First-principles data

Task: estimate the r²SCAN + spin-orbit coupling result for electrons in NbSbO4 (Pnna).
Answer: Seebeck coefficient at 900 K and a carrier concentration of 1e+18 cm⁻³ -770 μV K⁻¹, Seebeck coefficient at 900 K and a carrier concentration of 1e+19 cm⁻³ -572 μV K⁻¹, Seebeck coefficient at 900 K and a carrier concentration of 1e+20 cm⁻³ -375 μV K⁻¹ and Seebeck coefficient at 900 K and a carrier concentration of 1e+21 cm⁻³ -188 μV K⁻¹

Q: What does HSE06 + spin-orbit coupling give for electrons in ullmannite-type BiIrTe?
A: The Seebeck coefficient at 900 K and a carrier concentration of 1e+18 cm⁻³ is -111 μV K⁻¹, the Seebeck coefficient at 900 K and a carrier concentration of 1e+19 cm⁻³ is -526 μV K⁻¹, the Seebeck coefficient at 900 K and a carrier concentration of 1e+20 cm⁻³ is -359 μV K⁻¹ and the Seebeck coefficient at 900 K and a carrier concentration of 1e+21 cm⁻³ is -174 μV K⁻¹.

Task: estimate the r²SCAN + spin-orbit coupling result for electrons in LiBeN (P2_1/c).
Answer: Seebeck coefficient at 900 K and a carrier concentration of 1e+18 cm⁻³ -573 μV K⁻¹, Seebeck coefficient at 900 K and a carrier concentration of 1e+19 cm⁻³ -376 μV K⁻¹ and Seebeck coefficient at 900 K and a carrier concentration of 1e+20 cm⁻³ -189 μV K⁻¹

Task: estimate the HSE06 + spin-orbit coupling result for electrons in PKU-5 (Al4B6O15).
Answer: Seebeck coefficient at 900 K and a carrier concentration of 1e+18 cm⁻³ -571 μV K⁻¹, Seebeck coefficient at 900 K and a carrier concentration of 1e+19 cm⁻³ -374 μV K⁻¹, Seebeck coefficient at 900 K and a carrier concentration of 1e+20 cm⁻³ -186 μV K⁻¹ and Seebeck coefficient at 900 K and a carrier concentration of 1e+21 cm⁻³ -44 μV K⁻¹

Q: What does HSE06 + spin-orbit coupling give for electrons in BaGaTaO5 (C2/c)?
A: The Seebeck coefficient at 900 K and a carrier concentration of 1e+18 cm⁻³ is -664 μV K⁻¹, the Seebeck coefficient at 900 K and a carrier concentration of 1e+19 cm⁻³ is -467 μV K⁻¹, the Seebeck coefficient at 900 K and a carrier concentration of 1e+20 cm⁻³ is -278 μV K⁻¹ and the Seebeck coefficient at 900 K and a carrier concentration of 1e+21 cm⁻³ is -130 μV K⁻¹.

Task: estimate the r²SCAN + spin-orbit coupling result for electrons in Ba6TeSe3S2 (C2/m).
Answer: Seebeck coefficient at 900 K and a carrier concentration of 1e+18 cm⁻³ -640 μV K⁻¹, Seebeck coefficient at 900 K and a carrier concentration of 1e+19 cm⁻³ -442 μV K⁻¹, Seebeck coefficient at 900 K and a carrier concentration of 1e+20 cm⁻³ -248 μV K⁻¹ and Seebeck coefficient at 900 K and a carrier concentration of 1e+21 cm⁻³ -86 μV K⁻¹

Q: What does HSE06 + spin-orbit coupling give for holes in TeS2O8 (C2/m)?
A: The Seebeck coefficient at 900 K and a carrier concentration of 1e+18 cm⁻³ is 811 μV K⁻¹, the Seebeck coefficient at 900 K and a carrier concentration of 1e+19 cm⁻³ is 612 μV K⁻¹, the Seebeck coefficient at 900 K and a carrier concentration of 1e+20 cm⁻³ is 414 μV K⁻¹ and the Seebeck coefficient at 900 K and a carrier concentration of 1e+21 cm⁻³ is 211 μV K⁻¹.

Task: estimate the HSE06 + spin-orbit coupling result for holes in ScAuSi (P-6m2).
Answer: Seebeck coefficient at 900 K and a carrier concentration of 1e+18 cm⁻³ 5 μV K⁻¹, Seebeck coefficient at 900 K and a carrier concentration of 1e+19 cm⁻³ 5 μV K⁻¹, Seebeck coefficient at 900 K and a carrier concentration of 1e+20 cm⁻³ 10 μV K⁻¹ and Seebeck coefficient at 900 K and a carrier concentration of 1e+21 cm⁻³ 22 μV K⁻¹

Q: What does r²SCAN + spin-orbit coupling give for holes in TlBSe3 (Cc) (remark: The undoped crystal's own electrons and holes change the coefficient by 10 μV/K or more up to 10¹⁸ per cm³ at 900 K, and the second set's often at heavier doping and lower temperature too. Those values hang on the gap, and on giving electrons and holes the same relaxation time. r2SCAN usually makes a gap too narrow. HSE06 gives these bands a gap of 1.56 eV)?
A: The Seebeck coefficient at 900 K and a carrier concentration of 1e+18 cm⁻³ is 590 μV K⁻¹, the Seebeck coefficient at 900 K and a carrier concentration of 1e+19 cm⁻³ is 475 μV K⁻¹, the Seebeck coefficient at 900 K and a carrier concentration of 1e+20 cm⁻³ is 280 μV K⁻¹ and the Seebeck coefficient at 900 K and a carrier concentration of 1e+21 cm⁻³ is 106 μV K⁻¹.

Task: estimate the HSE06 + spin-orbit coupling result for electrons in IrGa2 (Cmcm).
Answer: Seebeck coefficient at 900 K and a carrier concentration of 1e+18 cm⁻³ 5 μV K⁻¹, Seebeck coefficient at 900 K and a carrier concentration of 1e+19 cm⁻³ 5 μV K⁻¹, Seebeck coefficient at 900 K and a carrier concentration of 1e+20 cm⁻³ 6 μV K⁻¹ and Seebeck coefficient at 900 K and a carrier concentration of 1e+21 cm⁻³ 8 μV K⁻¹

Task: estimate the HSE06 + spin-orbit coupling result for electrons in LaCuSi (P6_3/mmc).
Answer: Seebeck coefficient at 900 K and a carrier concentration of 1e+18 cm⁻³ -31 μV K⁻¹, Seebeck coefficient at 900 K and a carrier concentration of 1e+19 cm⁻³ -31 μV K⁻¹, Seebeck coefficient at 900 K and a carrier concentration of 1e+20 cm⁻³ -32 μV K⁻¹ and Seebeck coefficient at 900 K and a carrier concentration of 1e+21 cm⁻³ -36 μV K⁻¹

Task: estimate the r²SCAN + spin-orbit coupling result for electrons in LaAuO3 (Pbcm).
Answer: Seebeck coefficient at 900 K and a carrier concentration of 1e+18 cm⁻³ -816 μV K⁻¹, Seebeck coefficient at 900 K and a carrier concentration of 1e+19 cm⁻³ -618 μV K⁻¹, Seebeck coefficient at 900 K and a carrier concentration of 1e+20 cm⁻³ -420 μV K⁻¹ and Seebeck coefficient at 900 K and a carrier concentration of 1e+21 cm⁻³ -228 μV K⁻¹

Task: estimate the HSE06 + spin-orbit coupling result for electrons in chalcopyrite AgGaTe2.
Answer: Seebeck coefficient at 900 K and a carrier concentration of 1e+18 cm⁻³ -362 μV K⁻¹, Seebeck coefficient at 900 K and a carrier concentration of 1e+19 cm⁻³ -186 μV K⁻¹ and Seebeck coefficient at 900 K and a carrier concentration of 1e+20 cm⁻³ -111 μV K⁻¹

Q: What does HSE06 + spin-orbit coupling give for holes in BiMgO3 (P2_1/c)?
A: The Seebeck coefficient at 900 K and a carrier concentration of 1e+18 cm⁻³ is 769 μV K⁻¹, the Seebeck coefficient at 900 K and a carrier concentration of 1e+19 cm⁻³ is 571 μV K⁻¹, the Seebeck coefficient at 900 K and a carrier concentration of 1e+20 cm⁻³ is 373 μV K⁻¹ and the Seebeck coefficient at 900 K and a carrier concentration of 1e+21 cm⁻³ is 177 μV K⁻¹.

Q: What does HSE06 + spin-orbit coupling give for holes in CuGaCl4 (P-42c) (remark: The holes are so heavy that they may hop rather than move in bands, which the calculation assumes)?
A: The Seebeck coefficient at 900 K and a carrier concentration of 1e+18 cm⁻³ is 874 μV K⁻¹, the Seebeck coefficient at 900 K and a carrier concentration of 1e+19 cm⁻³ is 676 μV K⁻¹, the Seebeck coefficient at 900 K and a carrier concentration of 1e+20 cm⁻³ is 478 μV K⁻¹ and the Seebeck coefficient at 900 K and a carrier concentration of 1e+21 cm⁻³ is 280 μV K⁻¹.

Task: estimate the HSE06 + spin-orbit coupling result for electrons in Sr5CaAl2O8F2 (Fmm2).
Answer: Seebeck coefficient at 900 K and a carrier concentration of 1e+18 cm⁻³ -521 μV K⁻¹, Seebeck coefficient at 900 K and a carrier concentration of 1e+19 cm⁻³ -325 μV K⁻¹ and Seebeck coefficient at 900 K and a carrier concentration of 1e+20 cm⁻³ -147 μV K⁻¹

Task: estimate the HSE06 + spin-orbit coupling result for electrons in SrMg2Ga2N4 (Cm).
Answer: Seebeck coefficient at 900 K and a carrier concentration of 1e+18 cm⁻³ -450 μV K⁻¹, Seebeck coefficient at 900 K and a carrier concentration of 1e+19 cm⁻³ -256 μV K⁻¹ and Seebeck coefficient at 900 K and a carrier concentration of 1e+20 cm⁻³ -98 μV K⁻¹

Task: estimate the r²SCAN + spin-orbit coupling result for electrons in CdC6O4Cl2·3H2O (C2/c) (remark: The undoped crystal's own electrons and holes change the coefficient by 10 μV/K or more up to 10¹⁸ per cm³ at 900 K, and the second set's often at heavier doping and lower temperature too. Those values hang on the gap, and on giving electrons and holes the same relaxation time. r2SCAN usually makes a gap too narrow. HSE06 gives these bands a gap of 2.11 eV; The electrons are so heavy that they may hop rather than move in bands, which the calculation assumes).
Answer: Seebeck coefficient at 900 K and a carrier concentration of 1e+18 cm⁻³ -556 μV K⁻¹, Seebeck coefficient at 900 K and a carrier concentration of 1e+19 cm⁻³ -546 μV K⁻¹, Seebeck coefficient at 900 K and a carrier concentration of 1e+20 cm⁻³ -350 μV K⁻¹ and Seebeck coefficient at 900 K and a carrier concentration of 1e+21 cm⁻³ -144 μV K⁻¹

Q: What does r²SCAN + spin-orbit coupling give for holes in DyIr3B2 (P6/mmm) (remark: The undoped crystal's own electrons and holes change the coefficient by 10 μV/K or more up to 10²¹ per cm³ at 300 K, up to 10²¹ at 600 K and up to 10²¹ at 900 K, and the second set's often at heavier doping and lower temperature too. Those values, of which some even have their sign reversed, hang on the overlap, and on giving electrons and holes the same relaxation time. r2SCAN can close a real gap. In the DFT code and without spin-orbit coupling, HSE06 gives these bands no gap)?
A: The Seebeck coefficient at 900 K and a carrier concentration of 1e+18 cm⁻³ is -28 μV K⁻¹, the Seebeck coefficient at 900 K and a carrier concentration of 1e+19 cm⁻³ is -28 μV K⁻¹, the Seebeck coefficient at 900 K and a carrier concentration of 1e+20 cm⁻³ is -28 μV K⁻¹ and the Seebeck coefficient at 900 K and a carrier concentration of 1e+21 cm⁻³ is -28 μV K⁻¹.

Task: estimate the r²SCAN + spin-orbit coupling result for holes in BaSn2S5 (Pccn).
Answer: Seebeck coefficient at 900 K and a carrier concentration of 1e+18 cm⁻³ 788 μV K⁻¹, Seebeck coefficient at 900 K and a carrier concentration of 1e+19 cm⁻³ 590 μV K⁻¹, Seebeck coefficient at 900 K and a carrier concentration of 1e+20 cm⁻³ 392 μV K⁻¹ and Seebeck coefficient at 900 K and a carrier concentration of 1e+21 cm⁻³ 193 μV K⁻¹

Task: estimate the r²SCAN + spin-orbit coupling result for electrons in Sr2Ca2Bi2Se (I4/mmm) (remark: The undoped crystal's own electrons and holes change the coefficient by 10 μV/K or more up to 10¹⁸ per cm³ at 900 K, and the second set's often at heavier doping and lower temperature too. Those values hang on the gap, and on giving electrons and holes the same relaxation time. r2SCAN usually makes a gap too narrow. HSE06 gives these bands a gap of 0.48 eV).
Answer: Seebeck coefficient at 900 K and a carrier concentration of 1e+18 cm⁻³ -246 μV K⁻¹, Seebeck coefficient at 900 K and a carrier concentration of 1e+19 cm⁻³ -353 μV K⁻¹, Seebeck coefficient at 900 K and a carrier concentration of 1e+20 cm⁻³ -196 μV K⁻¹ and Seebeck coefficient at 900 K and a carrier concentration of 1e+21 cm⁻³ -98 μV K⁻¹

Q: What does r²SCAN + spin-orbit coupling give for holes in Ba2CaSnSe4 (P2/m)?
A: The Seebeck coefficient at 900 K and a carrier concentration of 1e+18 cm⁻³ is 734 μV K⁻¹, the Seebeck coefficient at 900 K and a carrier concentration of 1e+19 cm⁻³ is 536 μV K⁻¹, the Seebeck coefficient at 900 K and a carrier concentration of 1e+20 cm⁻³ is 340 μV K⁻¹ and the Seebeck coefficient at 900 K and a carrier concentration of 1e+21 cm⁻³ is 151 μV K⁻¹.

Task: estimate the HSE06 + spin-orbit coupling result for electrons in AgC5O3NH4S (C2).
Answer: Seebeck coefficient at 900 K and a carrier concentration of 1e+18 cm⁻³ -796 μV K⁻¹, Seebeck coefficient at 900 K and a carrier concentration of 1e+19 cm⁻³ -598 μV K⁻¹, Seebeck coefficient at 900 K and a carrier concentration of 1e+20 cm⁻³ -399 μV K⁻¹ and Seebeck coefficient at 900 K and a carrier concentration of 1e+21 cm⁻³ -198 μV K⁻¹

Q: What does r²SCAN + spin-orbit coupling give for holes in AgMg2F5 (Cmcm)?
A: The Seebeck coefficient at 900 K and a carrier concentration of 1e+18 cm⁻³ is 827 μV K⁻¹, the Seebeck coefficient at 900 K and a carrier concentration of 1e+19 cm⁻³ is 628 μV K⁻¹, the Seebeck coefficient at 900 K and a carrier concentration of 1e+20 cm⁻³ is 430 μV K⁻¹ and the Seebeck coefficient at 900 K and a carrier concentration of 1e+21 cm⁻³ is 229 μV K⁻¹.